DFT results

cubic Na3SbSe4
functional: rSCAN
volume of the conventional unit cell: 419.8 Å³
number of formula units Z: 2
volume per atom: 26.24 Å³

Sc3Zr2N4 [C2/m]
functional: r²SCAN
conventional cell volume: 235.1 Å³
number of formula units Z: 2

Ga2AlZr [P4/mmm]
functional: r²SCAN
unit cell volume: 67.97 Å³
number of atoms in the cell: 4

Y4PSb3 [Cmmm]
functional: GGA-PBEsol
cell volume V (16 atoms): 430.1 Å³

TbNiBi [F-43m]
functional: GGA-PBEsol
conventional cell volume (12 atoms): 261.6 Å³
volume per atom: 21.80 Å³

Co3CaB2 [P6/mmm]
functional: DFT-LDA
volume of the unit cell: 60.64 Å³
number of atoms in the cell: 6

Al3NaSi3O11 [Cc]
functional: r²SCAN
cell volume (72 atoms): 929.5 Å³

MgGa3 [I-42d]
functional: r2SCAN+rVV10
volume of the unit cell: 305.6 Å³
number of atoms in the cell: 16

ordered Si0.5Ge0.5 [P6_3/mmc]
functional: GFN1-xTB (tight binding)
unit-cell volume: 74.31 Å³
number of atoms in the cell: 4

Al3Co4Mn [Im-3m]
functional: r²SCAN
cell volume: 181.0 Å³
number of formula units Z: 2

Ir4SiGe [P-6m2]
functional: MACE-MPA-0 (machine-learned potential)
cell volume V: 85.33 Å³
number of formula units Z: 1
volume per atom: 14.22 Å³

rocksalt MgTe
functional: HSE
cell volume: 209.0 Å³
number of atoms in the cell: 8

InNiCoNb [F-43m]
functional: r²SCAN
conventional cell volume: 234.2 Å³
number of formula units Z: 4
volume per atom: 14.64 Å³

PtRu [Pmma]
functional: BEEF-vdW
volume of the conventional unit cell: 59.62 Å³
number of formula units Z: 2
volume per atom: 14.91 Å³

In5MnV2 [P4/mbm]
functional: r²SCAN
cell volume: 320.8 Å³
number of formula units Z: 2

Zn3LuN3 [P6_3/mmc]
functional: HSE
conventional cell volume: 169.1 Å³
number of formula units Z: 2